DFT results

Formula & Space group & Method & Remark & Total magnetic moment per formula unit [μB] \\
\hline
Lu$_2$GeBr$_2$ & R$\bar{3}$m & r²SCAN+rVV10 & - & 0.00 \\
hafnium tungsten oxide HfWO$_4$ & Pmc2$_1$ & r²SCAN+U & the magnetic order is undecided & 2.00 \\
magnesium aluminum molybdenum oxide MgAl$_7$Mo$_8$O$_{24}$ & P1 & r²SCAN+U & the magnetic order is undecided & 1.00 \\
europium indium oxide Eu$_3$InO & Pm$\bar{3}$m & HSE06 hybrid DFT & other calculations of this phase find no net moment & 21.90 \\
iron cobalt boride FeCo$_2$B$_4$ & Immm & HSE06 hybrid DFT & another spin order may be lower & 3.92 \\
scandium magnesium boride ScMgB$_4$ & Pmma & r2SCAN meta-GGA & - & 0.00 \\
cesium rubidium ruthenium oxide Cs$_2$Rb$_2$RuO$_4$ & C2/m & r2SCAN meta-GGA & - & 0.00 \\
thallium lead silicide Tl$_5$PbSi$_3$ & P2$_1$/m & r2SCAN meta-GGA & - & 0.00 \\
calcium yttrium nickel oxide CaYNiO$_4$ & I4mm & r²SCAN+U & - & 1.00 \\
Pr$_2$ThPt$_2$ intermetallic & R$\bar{3}$ & r2SCAN meta-GGA & 4f moments left out & 0.00 \\
nantokite (copper monochloride) & - & optB86b-vdW & - & 0.00 \\
Fe5Co3PtNi & P4mm & DFT (PBEsol) & another spin order may be lower & 19.80 \\
Zn$_2$PoO$_3$Br$_2$ & Pccn & r²SCAN+rVV10 & - & 0.00 \\
perovskite potassium vanadium trifluoride & Pm$\bar{3}$m & r²SCAN+U+rVV10 & - & 0.00 \\
cesium iron hydride Cs$_2$FeH$_5$ & Cm & r2SCAN meta-GGA & - & 0.00 \\
KNaNb2O4F4 & Pnma & r²SCANh & - & 0.00 \\
ReO3Br & Cm & r²SCAN+rVV10 & - & 0.00 \\
Ti$_2$AlC MAX phase & P6$_3$/mmc & RPBE & - & 0.00 \\
Sr3Pd2Au3 & Cmcm & r2SCAN meta-GGA & - & 0.00 \\
Fe5Ni3 & I4/mmm & PBEsol+SOC & another spin order may be lower & 15.50 \\
half-Heusler ScAuSn & F-43m & r2SCAN meta-GGA & - & 0.00 \\
hafnium ruthenium antimonide Hf$_6$RuSb$_2$ & P$\bar{6}$2m & r2SCAN meta-GGA & - & 0.00 \\
MnCrTeI & P$\bar{3}$m1 & r²SCAN+rVV10 & - & 0.00 \\
sodium tantalum niobium carbide NaTa$_7$Nb$_2$C$_9$ & P1 & r2SCAN meta-GGA & - & 0.00 \\